DFT results

compound, space group, method, remark, result, experiment
Mg4In4Ga, I4/mmm, DFT (r2SCAN), -, absorption cross section per unit volume of a small sphere in water from 400 to 700 nm 4.2 μm²/μm³; absorption cross section per unit volume of a small sphere in water from 700 to 1350 nm 1.6 μm²/μm³, -
TlMo3Te3, P63/m, r2SCAN+rVV10, -, crystallographic density Dx 8.04 g/cm3; energy above the lowest-energy combination of other phases -83 meV/atom; E_coh per atom 4.32 eV/atom, -
Ce2Rh3Si5, Ibam, DFT (r2SCAN), -, B0 139 GPa, -
ordered Zr₀.₅Ti₀.₅Co₂, F4̄3m, DFT (r2SCAN), -, Zr-site Vzz 0.00 ×10²¹ V/m²; Ti-site Vzz 0.00 ×10²¹ V/m²; Co-site Vzz -4.70 ×10²¹ V/m²; EFG asymmetry parameter η at the Co site 0.00; unsigned quadrupole coupling constant (QCC) of Co 47.7 MHz; highest Co NQR frequency 10.2 MHz, -
Th₄N₂As₂SO, C222, hybrid DFT (HSE06), -, calculated minimum direct band gap 0.965 eV; median optical transition energy 4.333 eV, -
BiScWO₆, P3̄1c, hybrid DFT (HSE06), -, calculated minimum vertical gap between the valence and conduction bands 3.12 eV; calculated energy gap including spin-orbit interaction 2.22 eV; calculated direct band gap with SOC 2.66 eV, -
cubic SnTe, -, RPA@r2SCAN, doubtful: it includes the strain energy of another functional's geometry, E_form -0.26 eV/atom, formation enthalpy -61.9 kJ/mol (298.15 K)
ScSb₃Se₂Te₄, R3m, PBE0, -, calculated band gap 0.96 eV, -